First-principles data

Formula & Space group & System & Functional & Remark & Result \\
\hline
SrLaMg2Ni & P4/mmm & - & r2SCAN & - & Fermi-level DOS projected onto Sr 4d orbitals (per eV per Sr atom) 0.57; Fermi-level DOS projected onto La 5d orbitals (per eV per La atom) 0.57; Fermi-level DOS projected onto La 4f orbitals (per eV per La atom) 0.10; Fermi-level DOS projected onto Ni 3d orbitals (per eV per Ni atom) 0.21 \\
Pmmn TaNi3(010) on F-43m InP(110) & - & - & r²SCAN+rVV10 & this method failed a lab check: work of separation & interfacial work of separation 3.11 J/m^2 \\
CaRu2BSnSi & P4mm & - & r2SCAN & - & ρ_calc 6.653 g/cm³; average nearest-neighbor distance ⟨dNN⟩ 2.384 Å; average distance d_avg from Si to the 5 nearest atoms 2.492 Å; average distance d_avg from Sn to the 5 nearest atoms 2.749 Å \\
Mg2SnO4 & Cmc21 & at 5 GPa & r²SCAN+D3(BJ) & - & lowest zone-center optical phonon frequency (negative if imaginary) -34.18 cm^-1; mean electronic dielectric constant ε∞ 3.484; direction-averaged n(0) 1.867 \\
Rh2CuAl3 & P4/mmm & - & r2SCAN & - & free-carrier plasma energy without interband screening 4.90 eV; minimum unscreened plasma energy over polarizations 4.74 eV; first (lowest) plasmon energy 19.64 eV; LSPR quality factor −ε′/ε″ (λ = 633 nm) 0.62; αs (opaque sample) 39 %; T_vis of a 10 nm film 31 % \\
NaYS2 & R-3m & holes & r²SCAN with spin–orbit coupling & - & Seebeck coefficient (1e+18 cm⁻³ doping, 300 K) 570 μV/K; Seebeck coefficient (1e+19 cm⁻³ doping, 300 K) 377 μV/K; Seebeck coefficient (1e+20 cm⁻³ doping, 300 K) 215 μV/K; Seebeck coefficient (1e+21 cm⁻³ doping, 300 K) 97 μV/K \\
Zr4CN3 & Pm-3m & (100) surface, terminated by Zr2CN over Zr2N2 & r2SCAN & - & vacuum work function 2.7 eV \\
ScAuIn & P-6m2 & (11-20) surface, 11.6 Å slab & MGGAC & - & vacuum work function 4.3 eV \\
La2HfN2S2 & I4/mmm & hole carriers & r²SCAN with spin–orbit coupling & The undoped crystal's own electrons and holes change the coefficient by 10 μV/K or more up to 10¹⁸ per cm³ at 900 K, and the second set's often at heavier doping and lower temperature too. Those values hang on the gap, and on giving electrons and holes the same relaxation time. r2SCAN usually makes a gap too narrow. HSE06 gives these bands a gap of 1.62 eV & peak relaxation-time-normalized power factor at room temperature 5.8 ×10¹⁰ W/(m K² s); peak relaxation-time-normalized power factor at 600 K 13 ×10¹⁰ W/(m K² s); peak relaxation-time-normalized power factor at 900 K 24 ×10¹⁰ W/(m K² s) \\
PuIrH3 & P-1 & - & r2SCAN & - & E_above_hull 0.0 meV atom⁻¹; energy of cohesion 4.03 eV per atom; ρ_calc 13.45 g/cm³; formation energy E_f calculated with spin–orbit coupling (SOC) -0.546 eV per atom \\
orthorhombic Ag2SO4 & Fddd & (111) surface, terminated by Ag over O & r2SCAN & - & direction-averaged surface stress (tensile positive) 0.8 N/m \\
CrV2Te2Se4 & Pc & - & r²SCAN+rVV10 & - & density of states at the Fermi level with spin-orbit coupling 0.24 per eV per atom \\
Au(001) on a BaO-terminated cubic perovskite-structured BaZrO3(001) substrate & - & - & r²SCAN+rVV10 & - & interlayer distance at the interface 2.67 Å \\
AcC2 & I4/mmm & - & r2SCAN & - & electric field gradient Vzz at Ac -31.8 ×10²¹ V/m²; Ac quadrupolar asymmetry parameter ηQ 0.00; electric field gradient Vzz at C -6.15 ×10²¹ V/m²; C quadrupolar asymmetry parameter ηQ 0.00 \\
LaGdCu2O2S2 & P4mm & - & r²SCAN shifted to the HSE06 gap & - & n(0) 2.52; electronic contribution to the dielectric constant 6.35; refractive index n (λ = 589 nm) 2.68; birefringence Δn at long wavelengths 0.109; birefringence Δn at 589 nm 0.153; νd 11 \\
dolomite (CaMg(CO3)2) & - & - & BLYP & - & electronic contribution to the dielectric constant 2.71 \\
AgNiFeF6 & P-31c & - & r²SCAN+U & - & m*_DOS (electrons) 40 m₀; conduction-band effective DOS at room temperature 6.4e+21 cm^-3; energy difference from the first conduction band to the next with the same spin 0.01 eV; hole mass 7.9 m₀; density-of-states mass md* for holes 9.7 m₀; 300 K effective density of valence-band states NV 7.5e+20 cm^-3 \\
CsZnPO4 & Pna2_1 & - & r2SCAN & - & bulk modulus (K) 46 GPa \\
CsLiS & P6_3/mmc & - & PET-OMAD-S (machine-learned potential) & - & bulk elastic modulus 24 GPa \\
ordered PbHg2Se1.5S1.5 & P1 & - & optB88-vdW & - & calculated band gap 1.1 eV \\
GdAsO3 & P2_1/c & - & r2SCAN & - & mean Bader atomic volume of gadolinium 14.6 Å^3; mean Bader atomic volume of arsenic 11.9 Å^3; mean Bader atomic volume of oxygen 12.8 Å^3 \\
Tl3Cu2PdBr8 & P-3m1 & - & r²SCAN+U+rVV10 & - & magnitude of ms(Pd) with SOC 0.44 μB; net μ_spin (SOC) 0.85 μB per formula unit \\
Mn2FeB2 & I-4m2 & - & r2SCAN & - & bulk elastic modulus 219 GPa \\
PoO(SeO3) & Ima2 & - & r2SCAN & - & cell volume per atom 16 Å³/atom \\
RbCu2Al3O6 & P2_1/m & NM calculation & r2SCAN & - & ρ_calc 4.02 g/cm³; energy of cohesion 5.39 eV per atom; total DOS at the Fermi energy 0.299 per eV per atom \\
MnTl12 & Im-3 & - & PBEsol & - & magnetic moment 0.3 Bohr magnetons per atom \\
crystalline Zr3Ta gate on ZrO2, interfacial oxygen 4.5 nm⁻² & - & - & r2SCAN & a learned potential made the glass & work function of the metal surface exposed by separating the interface 3.734 eV; work of adhesion Wad for rigid separation 3.653 J/m^2 \\
BaPdScSe3 & P2_1/m & - & r²SCAN+rVV10 & - & E_f -1.7 eV per atom \\
ordered Sn0.8Ge0.2Se & I4 & - & HSE06 & - & calculated band gap 0.5 eV \\
Cmcm ZrSi2(021) on R-3m Ba2PCl(0001) & - & - & r²SCAN+rVV10 & this method failed a lab check: work of separation & interfacial work of separation 0.48 J/m^2 \\
tetragonal BaS3(100)/monoclinic SrSiO3(10-1) heterojunction, lattice match 2 & - & - & r²SCAN+rVV10 with HSE06 band edges & - & band offset VBM(film) − VBM(substrate) 2.45 eV; band offset CBM(film) − CBM(substrate) -1.56 eV \\
SrMg & Pm-3m & - & r2SCAN & - & critical temperature Tc (Coulomb pseudopotential μ* = 0.10) 0.10 K; critical temperature Tc (Coulomb pseudopotential μ* = 0.16) 0.00 K \\